{"compound": "CuAm2(SO4)2(TeO3)2", "space_group": "P-1", "method": "r²SCAN", "conduction-band effective mass [mₑ]": 31.00}
{"compound": "monoclinic KCu4(AsO4)3", "space_group": "C2/c, no. 15", "method": "r²SCAN", "conduction-band effective mass [mₑ]": 13.00}
{"compound": "monoclinic K2W2O7", "space_group": "P2_1/c, no. 14", "method": "r²SCAN", "conduction-band effective mass [mₑ]": 1.90}
{"compound": "trigonal KBiMnBr6", "space_group": "P-31c, no. 163", "method": "r²SCAN+U+rVV10", "conduction-band effective mass [mₑ]": 2.20}
{"compound": "Hf2ZrPbO8", "space_group": "P-42m", "method": "r²SCAN", "conduction-band effective mass [mₑ]": 0.91}
{"compound": "tetragonal RaAgTeF", "space_group": "P4/nmm, no. 129", "method": "r²SCAN+rVV10", "conduction-band effective mass [mₑ]": 0.24}
{"compound": "BaAg3F6", "space_group": "Cmmm", "method": "r²SCAN", "conduction-band effective mass [mₑ]": 23.00}
{"compound": "monoclinic PdSnS3", "space_group": "C2/m, no. 12", "method": "rVV10", "conduction-band effective mass [mₑ]": 0.38}
{"compound": "rhombohedral COTe", "space_group": "R3m, no. 160", "system": "at 2 gigapascals", "method": "optB88-vdW", "conduction-band effective mass [mₑ]": 0.82}
{"compound": "monoclinic K2ThO3", "space_group": "C2/m, no. 12", "method": "r²SCAN", "conduction-band effective mass [mₑ]": 0.52}
{"compound": "Sm2MgIrO6", "space_group": "P21/c", "method": "r²SCAN", "conduction-band effective mass [mₑ]": 9.20}
{"compound": "triclinic Na2Li2MoO4", "space_group": "P-1, no. 2", "method": "r²SCAN+U", "conduction-band effective mass [mₑ]": 6.70}
{"compound": "orthorhombic CrFCl2", "space_group": "Immm, no. 71", "method": "r²SCAN+rVV10", "remark": "doubtful", "conduction-band effective mass [mₑ]": 1.21}
{"compound": "rhombohedral KLiCa2Cl6", "space_group": "R3, no. 146", "method": "r²SCAN+rVV10", "conduction-band effective mass [mₑ]": 0.48}
{"compound": "orthorhombic AgCd2GaTe4", "space_group": "Pmn2_1, no. 31", "method": "HSE", "conduction-band effective mass [mₑ]": 0.10}
{"compound": "orthorhombic CsAu2PSe4", "space_group": "I222, no. 23", "method": "r²SCAN+rVV10", "conduction-band effective mass [mₑ]": 0.88}
{"compound": "monoclinic CsLaTiO4", "space_group": "P2_1/m, no. 11", "method": "r²SCAN", "conduction-band effective mass [mₑ]": 1.00}
{"compound": "monoclinic C4H5F2NO2", "space_group": "P2_1/c, no. 14", "system": "at 1.5 gigapascals", "method": "HSE06+D3(BJ)", "conduction-band effective mass [mₑ]": 2.43}
{"compound": "trigonal AgMgIrF6", "space_group": "P-31c, no. 163", "method": "r²SCAN", "conduction-band effective mass [mₑ]": 0.62}
{"compound": "monoclinic ZnCoF4", "space_group": "P2_1/c, no. 14", "method": "r²SCAN+U", "conduction-band effective mass [mₑ]": 0.49}
{"compound": "GaTaO4", "space_group": "P1", "method": "SOGGA", "conduction-band effective mass [mₑ]": 2.69}
{"compound": "HoBi(AsO4)2", "space_group": "I-4m2", "method": "r²SCAN", "conduction-band effective mass [mₑ]": 0.60}
{"compound": "monoclinic CdH3SI3", "space_group": "Pm, no. 6", "method": "r²SCAN+rVV10", "conduction-band effective mass [mₑ]": 0.30}
{"compound": "triclinic Hf2PdS6", "space_group": "P-1, no. 2", "method": "GLLB-SC", "conduction-band effective mass [mₑ]": 0.71}
{"compound": "BaNiIrO6", "space_group": "P312", "method": "r²SCAN+U", "conduction-band effective mass [mₑ]": 14.00}
{"compound": "Dy4Te3S4", "space_group": "C2/m", "method": "r²SCAN+rVV10", "conduction-band effective mass [mₑ]": 0.40}
{"compound": "monoclinic Cs2BaPaSe4", "space_group": "P2/m, no. 10", "method": "r²SCAN+rVV10", "conduction-band effective mass [mₑ]": 4.00}
{"compound": "rhombohedral K2ScInCl6", "space_group": "R-3, no. 148", "method": "r²SCAN", "remark": "doubtful", "conduction-band effective mass [mₑ]": 1.95}
{"compound": "tetragonal TlHBr2", "space_group": "I4/mcm, no. 140", "method": "GGA-PBEsol", "conduction-band effective mass [mₑ]": 0.27}
{"compound": "monoclinic AuAlS2", "space_group": "Cc, no. 9", "method": "r²SCAN", "conduction-band effective mass [mₑ]": 0.39}
{"compound": "monoclinic Ag5Fe2F12", "space_group": "C2/m, no. 12", "method": "r²SCAN+U", "conduction-band effective mass [mₑ]": 7.30}
{"compound": "triclinic Sc(NH3)3Cl3", "space_group": "P-1, no. 2", "method": "r²SCAN+rVV10", "conduction-band effective mass [mₑ]": 8.80}